Formula  Symmetry  Method  Result
Ba2BiO3F  No. 129  GGA-PBEsol  volume of the unit cell 279.0 Å³; number of atoms in the cell 14
LiY2Al  No. 225  MACE-MPA-0 (machine-learned potential)  conventional cell volume 384.0 Å³; number of atoms in the cell 16; volume per atom 24.00 Å³